Calculated properties

Ca2ZrNi9 in R-3m, no. 166 | r2SCAN meta-GGA | formation energy -0.17 eV per atom
LaNi2Si in R-3m | DFT (PBEsol) | resistivity times mean free path, ρλ (along c) 22.92 10⁻¹⁶ Ω m²
YPd5Au2 in Pbam, no. 55 | r2SCAN meta-GGA | unscreened plasma energy of free electrons 3.82 eV | least unscreened plasma energy over polarisations 2.96 eV | plasmonic quality −ε1/ε2 at 633 nm 0.25 | sunlight absorbed by an opaque piece 40 % | daylight through a 10 nm film 26 % | width of hyperbolic range 0.00 eV
iron diantimonide in I4/mcm, no. 140 | r2SCAN meta-GGA | site moments (Fe) 2.84 μB | site moments (Sb) -0.04 μB
CoIr2PdSi2Ge2 in P1, 2 + 2 superlattice | SevenNet-l3i5 (machine-learned potential) | shear modulus (Hill average) 45.77 GPa | Young's modulus (Hill average) 125.8 GPa | Poisson's ratio (Hill average) 0.374 | longitudinal speed of sound in a polycrystal 4.645 km/s | transverse speed of sound in a polycrystal 2.082 km/s | elastic Debye temperature 285.0 K
Sc3Cr2Mn7 in C2, no. 5 | r2SCAN meta-GGA | mean Bader charge (Sc) 1.47 e | mean Bader charge (Cr) -0.18 e | mean Bader charge (Mn) -0.58 e
Rb2LiGdI6 in Fm-3m | r2SCAN+rVV10 shifted to the HSE06 gap | onset of direct absorption at 10 per μm 4.84 eV | direct absorption at 589 nm 0.00 per μm | efficiency of an ideal solar cell 0.5 μm thick by direct absorption 0.2 %
V3Ru in Fm-3m, no. 225 | r2SCAN meta-GGA | volume 13.1 Å³ per atom
Zr3IrCoNiAl3 in P-62m, no. 189 | DFT (PBEsol) | density of states within about 0.4 eV of the Fermi level 0.526 states/eV per atom | energy relative to the P-6 order 0.481 meV/atom
La4P3Sb in Cmmm, no. 65 | DFT (PBEsol) | density of states within about 0.2 eV of the Fermi level 0.131 states/eV per atom | shear modulus (Hill average) 40.85 GPa | Young's modulus (Hill average) 102.9 GPa | Poisson's ratio (Hill average) 0.260 | longitudinal speed of sound in a polycrystal 4.725 km/s | transverse speed of sound in a polycrystal 2.691 km/s
Sm2Tl in Pmmn, no. 59 | r2SCAN meta-GGA | colour CIELAB (L*) 76 | colour CIELAB (a*) -1 | colour CIELAB (b*) 4 | colour CIELAB (C*) 4
Mg2Zn3S3Te2 in R3m, -1% uniaxial strain along [1-100] | r2SCAN meta-GGA | energy relative to the unstrained cell 0.528 meV/atom | uniaxial stress, positive in tension -0.692 GPa